Calculated properties

Q: What does r2SCAN give for Mn3P (Cmcm, No. 63)?
A: The elastic constant (C44) is 83.7 GPa, the elastic constant (C55) is 113 GPa and the elastic constant (C66) is 84.9 GPa.

Q: What does r2SCAN+rVV10 give for BaPtS6 (P-1)?
A: The elastic constant (C11) is 84.0 GPa, the elastic constant (C12) is 9.3 GPa, the elastic constant (C13) is 11.6 GPa, the elastic constant (C22) is 57.6 GPa, the elastic constant (C23) is 10.4 GPa and the elastic constant (C33) is 38.3 GPa.

Task: estimate the r2SCAN result for La5CO4 (Immm).
Answer: elastic constant (C44) 51.1 GPa, elastic constant (C55) 83.8 GPa and elastic constant (C66) 56.0 GPa

Task: estimate the r2SCAN result for V3C (Cmcm, No. 63).
Answer: elastic constant (C44) 149 GPa, elastic constant (C55) 185 GPa and elastic constant (C66) 115 GPa

Q: What does r2SCAN give for NbIr (Pmma, No. 51)?
A: The elastic constant (C11) is 440 GPa, the elastic constant (C12) is 187 GPa, the elastic constant (C13) is 193 GPa, the elastic constant (C22) is 450 GPa, the elastic constant (C23) is 170 GPa and the elastic constant (C33) is 461 GPa.

Q: What does r2SCAN+U give for InCr(BF4)F2 (P1)?
A: The elastic constant (C45) is -1.9 GPa, the elastic constant (C46) is 0.1 GPa and the elastic constant (C56) is 1.7 GPa.

Q: What does r2SCAN give for Y3PdCu2Al3 (P-62m)?
A: The elastic constant (C11) is 132 GPa, the elastic constant (C12) is 56.4 GPa, the elastic constant (C13) is 85.6 GPa, the elastic constant (C33) is 95.5 GPa and the elastic constant (C44) is 55.4 GPa.

Task: estimate the r2SCAN+rVV10 result for C7H7N3O2S (P-1).
Answer: elastic constant (C44) 7.5 GPa, elastic constant (C55) 4.5 GPa, elastic constant (C66) 11.5 GPa, elastic constant (C14) 3.5 GPa, elastic constant (C15) -2.7 GPa and elastic constant (C16) 6.5 GPa

Task: estimate the r2SCAN result for SrAg2InGe (Imm2, No. 44).
Answer: elastic constant (C44) 26.0 GPa, elastic constant (C55) 24.9 GPa and elastic constant (C66) 17.1 GPa

Q: What does r2SCAN+rVV10 give for C8H7NO3S (P2_1/m, No. 11)?
A: The elastic constant (C46) is -0.3 GPa.

Task: estimate the r2SCAN result for Ti5Sn (Cmmm, No. 65).
Answer: elastic constant (C44) 76.3 GPa, elastic constant (C55) 116 GPa and elastic constant (C66) 74.3 GPa

Task: estimate the r2SCAN result for La2Pd4ZnAs3 (P-4m2, No. 115).
Answer: elastic constant (C11) 168 GPa, elastic constant (C12) 65.7 GPa, elastic constant (C13) 101 GPa, elastic constant (C33) 149 GPa, elastic constant (C44) 40.7 GPa and elastic constant (C66) 26.5 GPa

Q: What does r2SCAN give for Sc8IrPd2 (C2/m, No. 12)?
A: The elastic constant (C11) is 134 GPa, the elastic constant (C12) is 59.1 GPa, the elastic constant (C13) is 66.7 GPa, the elastic constant (C22) is 142 GPa, the elastic constant (C23) is 61.7 GPa and the elastic constant (C33) is 139 GPa.

Q: What does r2SCAN give for Cd2Si2AsP3 (C2, No. 5)?
A: The elastic constant (C44) is 51.1 GPa, the elastic constant (C55) is 33.7 GPa, the elastic constant (C66) is 54.6 GPa, the elastic constant (C15) is -18.2 GPa, the elastic constant (C25) is 3.2 GPa and the elastic constant (C35) is 10.1 GPa.

Task: estimate the r2SCAN+rVV10 result for C8H7O2RbTe (P2_1/c, No. 14).
Answer: elastic constant (C11) 17.8 GPa, elastic constant (C12) 10.5 GPa, elastic constant (C13) 10.9 GPa, elastic constant (C22) 24.8 GPa, elastic constant (C23) 7.5 GPa and elastic constant (C33) 21.0 GPa

Task: estimate the r2SCAN result for TiV2PtN (P4/mmm, No. 123).
Answer: elastic constant (C11) 431 GPa, elastic constant (C12) 118 GPa, elastic constant (C13) 111 GPa, elastic constant (C33) 421 GPa, elastic constant (C44) 114 GPa and elastic constant (C66) 115 GPa